| crystal | space group | theory | logarithmic derivative of the magnetic moment with respect to volume | bulk modulus under hydrostatic loading [GPa] |
|---|---|---|---|---|
| PdSbO4 | I41md | DFT-r2SCAN | 0.05 | 192 |
| Ba₈Fe₈O₂₁ | P1 | r2SCAN+U | 0.13 | 100 |
| TaV₄Fe₅ | P4/mmm | DFT-r2SCAN | 2.64 | 128 |
| W₂Mn₃Co | R3̄m | DFT-r2SCAN | 2.45 | 201 |